According to DFT-r2SCAN, SrPt<sub>6</sub>Ga<sub>4</sub> in No. 187 has a strontium 4d density of states at the Fermi energy per eV per strontium atom of 0.38, a platinum 5d density of states at the Fermi energy per eV per platinum atom of 0.27, a gallium 4s density of states at the Fermi energy per eV per gallium atom of 0.068 and a gallium 4p density of states at the Fermi energy per eV per gallium atom of 0.28.
At the DFT-r2SCAN level, Co3Se2S2 in C2/m shows a cobalt 3d density of states at the Fermi energy per eV per cobalt atom of 0.032, a selenium 4p density of states at the Fermi energy per eV per selenium atom of 0.015 and a sulfur 3p density of states at the Fermi energy per eV per sulfur atom of 0.011.
At the DFT-r2SCAN level, Hg<sub>2</sub>Cd in No. 139 shows a mercury 5d density of states at the Fermi energy per eV per mercury atom of 0.008 and a cadmium 4d density of states at the Fermi energy per eV per cadmium atom of 0.002.
At the r2SCAN+rVV10 level, BaSbF in No. 11 shows a barium 5d density of states at the Fermi energy per eV per barium atom of 0.051, an antimony 5s density of states at the Fermi energy per eV per antimony atom of 0.019, an antimony 5p density of states at the Fermi energy per eV per antimony atom of 0.18 and a fluorine 2p density of states at the Fermi energy per eV per fluorine atom of 0.004.
According to DFT-r2SCAN, Sr<sub>3</sub>Ta<sub>2</sub>O<sub>7</sub> in No. 139 has a strontium 4d density of states at the Fermi energy per eV per strontium atom of 0.069, a tantalum 5d density of states at the Fermi energy per eV per tantalum atom of 0.94 and an oxygen 2p density of states at the Fermi energy per eV per oxygen atom of 0.041.
At the DFT-r2SCAN level, LaYSc<sub>3</sub> in No. 12 shows a lanthanum 5d density of states at the Fermi energy per eV per lanthanum atom of 1.10, a lanthanum 4f density of states at the Fermi energy per eV per lanthanum atom of 0.19, an yttrium 4d density of states at the Fermi energy per eV per yttrium atom of 0.99 and a scandium 3d density of states at the Fermi energy per eV per scandium atom of 1.33.
At the r2SCAN+rVV10 level, CsCeCoSe<sub>3</sub> in No. 63 shows a cerium 5d density of states at the Fermi energy per eV per cerium atom of 0.052, a cerium 4f density of states at the Fermi energy per eV per cerium atom of 2.12, a cobalt 3d density of states at the Fermi energy per eV per cobalt atom of 0.22 and a selenium 4p density of states at the Fermi energy per eV per selenium atom of 0.015.
At the DFT-r2SCAN level, ScV2 in I4/mmm shows a scandium 3d density of states at the Fermi energy per eV per scandium atom of 0.79 and a vanadium 3d density of states at the Fermi energy per eV per vanadium atom of 1.13.